DFT results

YCrF₆ (#148) by PBEsol+U (remark: other calculations of this phase find no net moment) => magnetic moment per formula unit 3.00 μB
Ba₄NiSbO₈ (#65) by r2SCAN+U => net moment per formula unit 0.00 μB
RbSbO₃ (#148) by PBE0 => magnetic moment 0.00 μB per formula unit
Bi₂Co₂O₅ (#32) by r2SCAN+U+rVV10 => total spin moment 0.00 μB per formula unit
Li₂CrVO₄ (#91) by r2SCAN+U => magnetic moment 1.00 μB per formula unit
B2 RbCl by r2SCAN+rVV10 => net magnetic moment 0.00 μB per formula unit
Pd₃Bi₂S₂ (#199) by r²SCAN => M_tot per f.u. 0.00 Bohr magnetons
Sr3BSbN2 (Pnma) by r2SCAN+rVV10 => magnetic moment 0.00 μB per formula unit
xenotime-type ScAsO₄ by r²SCAN => net moment per formula unit 0.00 μB
WNi₃Cu₂ (#164) by r²SCAN => total magnetic moment 0.00 μB per formula unit
TiCo2Ga (Fm-3m) by PBEsol => net magnetic moment 0.98 μB per formula unit
Ba₅AlIr₂O₁₁ (#62) by r²SCAN => M_tot per f.u. 0.00 Bohr magnetons
Sc₄S (#166) by r2SCAN+rVV10 => net moment 0.00 μB/formula unit
scheelite-type YVO₄ (#88) by r2SCAN+U => total magnetic moment 0.00 μB per formula unit
Fe₂CoNi (#123) by PBE => total spin moment 7.94 μB per formula unit
β-Cr₂P₂O₇ by optB88-vdW+U+SOC (remark: not the ground state) => magnetic moment 8.00 μB/formula unit